With a learned potential, on slabs that it relaxed and DFT didn't, we obtain for Mg₄IrGeB₂ (I4/mcm, #140) (face: (0 0 1)) a weighted surface energy ⟨γ⟩ from the Wulff construction (slabs optimised with an ML potential, not with DFT) of 1.18 J/m2, a Wulff area fraction of the main facet family from slabs relaxed with a machine-learning potential but not with DFT of 49 %, a flatness of the Wulff polyhedron based on surface slabs relaxed only with a machine-learned force field of 1.48, an equilibrium morphology elongation (slabs optimised with an ML potential, not with DFT) of 1, a sphericity of the equilibrium crystal shape from slabs relaxed with a machine-learning potential rather than DFT of 0.93 and a Wulff area fraction of {001} from slabs relaxed with a machine-learned potential and not with DFT of 17 %. Calculations on Ti₄C₃Bi (P6₃/mmc, #194) with a learned potential, on slabs that it relaxed and DFT didn't yield a weighted surface energy ⟨γ⟩ from the Wulff construction (slabs optimised with an ML potential, not with DFT) of 1.24 J/m2, a Wulff area fraction of the main facet family from slabs relaxed with a machine-learning potential but not with DFT of 56 %, a flatness of the Wulff polyhedron based on surface slabs relaxed only with a machine-learned force field of 2.61, an equilibrium morphology elongation (slabs optimised with an ML potential, not with DFT) of 1 and a sphericity of the equilibrium crystal shape from slabs relaxed with a machine-learning potential rather than DFT of 0.77. Calculations on CaF2 (Pnma) with a learned potential, on slabs that it relaxed and DFT didn't yield a weighted surface energy ⟨γ⟩ from the Wulff construction (slabs optimised with an ML potential, not with DFT) of 0.74 J/m2, a Wulff area fraction of the main facet family from slabs relaxed with a machine-learning potential but not with DFT of 25 %, a flatness of the Wulff polyhedron based on surface slabs relaxed only with a machine-learned force field of 1.04, an equilibrium morphology elongation (slabs optimised with an ML potential, not with DFT) of 1.09 and a sphericity of the equilibrium crystal shape from slabs relaxed with a machine-learning potential rather than DFT of 0.95.